Calculated properties

Crystal	Space group	Method	Remark	Result
orthorhombic Ba2PdH6	No. 64	r²SCAN shifted to the HSE06 gap	-	computed blueshift of the absorption onset from the bandgap 0.04 eV; direct absorption edge (α = 10 μm⁻¹) 2.63 eV; direct absorption coefficient at 589 nm 0.00 per μm; photovoltaic efficiency limit of a 0.5 μm film from direct optical transitions 11.2 %
Co2P5O16	P2/c	r²SCAN+U shifted to the HSE06 gap	-	computed blueshift of the absorption onset from the bandgap 0.12 eV; direct absorption edge (α = 10 μm⁻¹) 1.44 eV; photovoltaic efficiency limit of a 0.5 μm film from direct optical transitions 29.3 %
CoMnSeO6	C2/c	r²SCAN+U shifted to the HSE06 gap	-	computed blueshift of the absorption onset from the bandgap 0.19 eV; direct absorption edge (α = 10 μm⁻¹) 2.18 eV; direct absorption coefficient at 589 nm 7.7 per μm; photovoltaic efficiency limit of a 0.5 μm film from direct optical transitions 23.5 %
monoclinic Ac2AsH3	No. 12	r²SCAN shifted to the HSE06 gap	-	computed blueshift of the absorption onset from the bandgap 0.15 eV; direct absorption edge (α = 10 μm⁻¹) 2.22 eV; direct absorption coefficient at 589 nm 3.3 per μm; photovoltaic efficiency limit of a 0.5 μm film from direct optical transitions 21.7 %
monoclinic GdAu2(SO4)4	No. 12	r²SCAN shifted to the HSE06 gap	-	computed blueshift of the absorption onset from the bandgap 0.12 eV; direct absorption edge (α = 10 μm⁻¹) 3.98 eV; direct absorption coefficient at 589 nm 1.2 per μm; photovoltaic efficiency limit of a 0.5 μm film from direct optical transitions 4.4 %
triclinic Bi2AlSe2BrCl4	No. 2	r²SCAN shifted to the HSE06 gap + spin-orbit coupling	-	computed blueshift of the absorption onset from the bandgap 0.51 eV; direct absorption edge (α = 10 μm⁻¹) 2.25 eV; direct absorption coefficient at 589 nm 3.8 per μm; photovoltaic efficiency limit of a 0.5 μm film from direct optical transitions 17.2 %
rhombohedral Li6AmO6	No. 166	r²SCAN shifted to the HSE06 gap	-	computed blueshift of the absorption onset from the bandgap 0.68 eV; direct absorption edge (α = 10 μm⁻¹) 3.48 eV; direct absorption coefficient at 589 nm 0.00 per μm; photovoltaic efficiency limit of a 0.5 μm film from direct optical transitions 2.8 %
FeTaMoO6	P42nm	r²SCAN+U shifted to the HSE06 gap	-	computed blueshift of the absorption onset from the bandgap 0.81 eV; direct absorption edge (α = 10 μm⁻¹) 2.68 eV; direct absorption coefficient at 589 nm 0.18 per μm; photovoltaic efficiency limit of a 0.5 μm film from direct optical transitions 15.3 %
Ac2CoPuO8	P-1	r²SCAN+U shifted to the HSE06 gap	-	computed blueshift of the absorption onset from the bandgap 0.45 eV; direct absorption edge (α = 10 μm⁻¹) 2.98 eV; direct absorption coefficient at 589 nm 0.00 per μm; photovoltaic efficiency limit of a 0.5 μm film from direct optical transitions 9.7 %
monoclinic LiZn2V3O8	No. 15	r²SCAN+U shifted to the HSE06 gap	-	computed blueshift of the absorption onset from the bandgap 0.19 eV; direct absorption edge (α = 10 μm⁻¹) 2.32 eV; direct absorption coefficient at 589 nm 0.00 per μm; photovoltaic efficiency limit of a 0.5 μm film from direct optical transitions 16.5 %
monoclinic RbBiMgTe3	No. 11	r²SCAN shifted to the HSE06 gap + spin-orbit coupling	-	computed blueshift of the absorption onset from the bandgap 0.12 eV; direct absorption edge (α = 10 μm⁻¹) 1.60 eV; direct absorption coefficient at 589 nm 16 per μm; photovoltaic efficiency limit of a 0.5 μm film from direct optical transitions 29.6 %
orthorhombic K5CrO4F2	No. 38	r²SCAN+U shifted to the HSE06 gap	-	computed blueshift of the absorption onset from the bandgap 1.51 eV; direct absorption edge (α = 10 μm⁻¹) 4.97 eV; direct absorption coefficient at 589 nm 0.00 per μm; photovoltaic efficiency limit of a 0.5 μm film from direct optical transitions 0.1 %
Tl3Ac2BiS6	C2/m	r²SCAN shifted to the HSE06 gap + spin-orbit coupling	-	computed blueshift of the absorption onset from the bandgap 0.52 eV; direct absorption edge (α = 10 μm⁻¹) 2.26 eV; direct absorption coefficient at 589 nm 1.7 per μm; photovoltaic efficiency limit of a 0.5 μm film from direct optical transitions 15.2 %
WOI3	P42/mnm	r²SCAN+U+rVV10 shifted to the HSE06 gap	-	computed blueshift of the absorption onset from the bandgap 0.00 eV; direct absorption edge (α = 10 μm⁻¹) 1.56 eV; direct absorption coefficient at 589 nm 24 per μm; photovoltaic efficiency limit of a 0.5 μm film from direct optical transitions 33.2 %
rhombohedral Li4Tb3BiSe8	No. 166	r²SCAN shifted to the HSE06 gap	4f levels left out	computed blueshift of the absorption onset from the bandgap 0.35 eV; direct absorption edge (α = 10 μm⁻¹) 3.44 eV; direct absorption coefficient at 589 nm 0.00 per μm; photovoltaic efficiency limit of a 0.5 μm film from direct optical transitions 5.0 %
rhombohedral Ba2Ta3WO12	No. 166	r²SCAN+U shifted to the HSE06 gap	-	computed blueshift of the absorption onset from the bandgap 0.44 eV; direct absorption edge (α = 10 μm⁻¹) 4.08 eV; direct absorption coefficient at 589 nm 0.53 per μm; photovoltaic efficiency limit of a 0.5 μm film from direct optical transitions 11.3 %
triclinic K2TlRuCl6	No. 2	r²SCAN+rVV10 shifted to the HSE06 gap	-	computed blueshift of the absorption onset from the bandgap 0.17 eV; direct absorption edge (α = 10 μm⁻¹) 3.09 eV; direct absorption coefficient at 589 nm 0.89 per μm; photovoltaic efficiency limit of a 0.5 μm film from direct optical transitions 11.2 %
monoclinic Sr2TmMoO6	No. 12	r²SCAN+U shifted to the HSE06 gap	4f levels left out	computed blueshift of the absorption onset from the bandgap 1.77 eV; direct absorption edge (α = 10 μm⁻¹) 3.28 eV; direct absorption coefficient at 589 nm 0.46 per μm; photovoltaic efficiency limit of a 0.5 μm film from direct optical transitions 8.6 %
orthorhombic TbCoH4	No. 63	r²SCAN shifted to the HSE06 gap	4f levels left out	computed blueshift of the absorption onset from the bandgap 0.93 eV; direct absorption edge (α = 10 μm⁻¹) 2.58 eV; direct absorption coefficient at 589 nm 2.4 per μm; photovoltaic efficiency limit of a 0.5 μm film from direct optical transitions 10.5 %
trigonal TlMnAs3S6	No. 159	r²SCAN shifted to the HSE06 gap	-	computed blueshift of the absorption onset from the bandgap 0.07 eV; direct absorption edge (α = 10 μm⁻¹) 2.82 eV; direct absorption coefficient at 589 nm 0.00 per μm; photovoltaic efficiency limit of a 0.5 μm film from direct optical transitions 11.4 %
monoclinic CuTe2Br	No. 14	r²SCAN+rVV10 shifted to the HSE06 gap	-	computed blueshift of the absorption onset from the bandgap 0.36 eV; direct absorption edge (α = 10 μm⁻¹) 1.80 eV; direct absorption coefficient at 589 nm 21 per μm; photovoltaic efficiency limit of a 0.5 μm film from direct optical transitions 22.1 %
Sr2AgBiS4	P2/m	r²SCAN+rVV10 shifted to the HSE06 gap	-	computed blueshift of the absorption onset from the bandgap 0.49 eV; direct absorption edge (α = 10 μm⁻¹) 3.33 eV; direct absorption coefficient at 589 nm 0.53 per μm; photovoltaic efficiency limit of a 0.5 μm film from direct optical transitions 15.7 %
Ca2VN3	Cmce	r²SCAN shifted to the HSE06 gap	-	computed blueshift of the absorption onset from the bandgap 0.01 eV; direct absorption edge (α = 10 μm⁻¹) 3.22 eV; direct absorption coefficient at 589 nm 0.00 per μm; photovoltaic efficiency limit of a 0.5 μm film from direct optical transitions 14.0 %
triclinic Ag4CoF7	No. 2	r²SCAN+U shifted to the HSE06 gap	-	computed blueshift of the absorption onset from the bandgap 0.04 eV; direct absorption edge (α = 10 μm⁻¹) 1.73 eV; direct absorption coefficient at 589 nm 12 per μm; photovoltaic efficiency limit of a 0.5 μm film from direct optical transitions 28.2 %
AgNi2F6	P-1	r²SCAN+U shifted to the HSE06 gap	-	computed blueshift of the absorption onset from the bandgap 0.18 eV; direct absorption edge (α = 10 μm⁻¹) 2.97 eV; direct absorption coefficient at 589 nm 1.1 per μm; photovoltaic efficiency limit of a 0.5 μm film from direct optical transitions 17.5 %
tetragonal Rb2CdGeTe4	No. 121	r²SCAN+rVV10 shifted to the HSE06 gap	-	computed blueshift of the absorption onset from the bandgap 0.68 eV; direct absorption edge (α = 10 μm⁻¹) 2.39 eV; direct absorption coefficient at 589 nm 1.9 per μm; photovoltaic efficiency limit of a 0.5 μm film from direct optical transitions 15.5 %
CsY2Ag3S5	Cmcm	r²SCAN shifted to the HSE06 gap	-	computed blueshift of the absorption onset from the bandgap 0.19 eV; direct absorption edge (α = 10 μm⁻¹) 3.39 eV; direct absorption coefficient at 589 nm 0.00 per μm; photovoltaic efficiency limit of a 0.5 μm film from direct optical transitions 7.9 %
Na4CrV3O8	C2/m	r²SCAN+U shifted to the HSE06 gap	-	computed blueshift of the absorption onset from the bandgap 0.45 eV; direct absorption edge (α = 10 μm⁻¹) 3.00 eV; direct absorption coefficient at 589 nm 0.00 per μm; photovoltaic efficiency limit of a 0.5 μm film from direct optical transitions 4.2 %
orthorhombic CsAmNb2O7	No. 26	r²SCAN shifted to the HSE06 gap	-	computed blueshift of the absorption onset from the bandgap 0.00 eV; direct absorption edge (α = 10 μm⁻¹) 2.77 eV; direct absorption coefficient at 589 nm 0.00 per μm; photovoltaic efficiency limit of a 0.5 μm film from direct optical transitions 8.0 %
orthorhombic NaMnS2	No. 31	r²SCAN shifted to the HSE06 gap	-	computed blueshift of the absorption onset from the bandgap 0.33 eV; direct absorption edge (α = 10 μm⁻¹) 2.38 eV; direct absorption coefficient at 589 nm 4.4 per μm; photovoltaic efficiency limit of a 0.5 μm film from direct optical transitions 23.6 %
monoclinic Li2MgPuS4	No. 10	r²SCAN shifted to the HSE06 gap	-	computed blueshift of the absorption onset from the bandgap 0.15 eV; direct absorption edge (α = 10 μm⁻¹) 2.71 eV; direct absorption coefficient at 589 nm 2.4 per μm; photovoltaic efficiency limit of a 0.5 μm film from direct optical transitions 21.3 %
AuInGeS3	Cmcm	r²SCAN shifted to the HSE06 gap	-	computed blueshift of the absorption onset from the bandgap 0.25 eV; direct absorption edge (α = 10 μm⁻¹) 2.44 eV; direct absorption coefficient at 589 nm 2.3 per μm; photovoltaic efficiency limit of a 0.5 μm film from direct optical transitions 24.9 %